formula; symmetry; case; theory; maximum power factor divided by relaxation time at 300 K [×10¹⁰ W/(m K² s)]; maximum power factor divided by relaxation time at 600 K [×10¹⁰ W/(m K² s)]; maximum power factor divided by relaxation time at 900 K [×10¹⁰ W/(m K² s)]
ReLa3O8; No. 63; electrons in the conduction band; HSE06 + SOC; 9.1; 13; 15